Compound  Space group  System  Theory  Remark  Result  expt.
pyrite-type silicon diphosphide  -  (100) surface plane  DFT (r2SCAN)  -  specific surface energy 0.61 J m-2  -
trigonal Sc<sub>4</sub>SnTe<sub>7</sub>  #164  -  hybrid DFT (HSE06)  -  theoretical direct band gap 1.307 eV  -
monoclinic gallium(I) selenide  #7  -  r²SCAN+rVV10  -  theoretical density 5.21 g/cm³; energy relative to competing phases 61 meV/atom; cohesive energy E<sub>c</sub> 3.31 eV per atom; DOS(E<sub>F</sub>) 0.10 per eV per atom  Ga2Se (phase not stated): density 5.02 g/cm³
hexagonal BaGaIn  #187  -  DFT (r2SCAN)  -  CIELAB lightness L* 64; CIE 1976 a* coordinate 0.00; b* coordinate in CIELAB colour space -16; CIELAB chroma 16  -
orthorhombic Bi<sub>2</sub>CuKS<sub>4</sub>  #36  K on the Bi site, Wyckoff site 4a, x = 0, y = 0.38, z = 0.83  r²SCAN with HSE06 band edges  further charges may be stable  0–0 transition energy for electron capture starting from charge state -1 1.16 eV; relaxation energy for electron capture in charge state -1 0.36 eV; average phonon energy ⟨ħω⟩ for electron trapping at a defect of charge -1 22 meV; lower-bound estimate of the Huang–Rhys parameter S for electron trapping in charge state -1 16.1; configuration-coordinate crossing-point barrier for electron capture by the -1 charge state 0.44 eV; luminescence band maximum for radiative capture of an electron by the defect with charge -1 0.80 eV  -
SrAg2O4  I41/a  -  r²SCAN + spin-orbit coupling  The undoped crystal's own electrons and holes change the coefficient by 10 μV/K or more up to 10¹⁹ per cm³ at 900 K, and the second set's often at heavier doping and lower temperature too. Those values hang on the gap, and on giving electrons and holes the same relaxation time. r2SCAN usually makes a gap too narrow. HSE06 gives these bands a gap of 2.47 eV; The holes are so heavy that they may hop rather than move in bands, which the calculation assumes  intrinsic carrier concentration at 900 K 4.9e+17 per cm³  -
tetragonal KMg<sub>4</sub>Sb<sub>3</sub>  #123  -  r²SCAN+rVV10 shifted to the HSE06 gap  -  ordinary-ray index of refraction at a wavelength of 589 nm 3.38; n<sub>c</sub>(589 nm) 3.62  -
GeOSe  P-4  -  DFT (r2SCAN)  -  m<sub>e</sub>* in the ab plane 0.39 m0; m<sub>e</sub>* along c 0.44 m0  -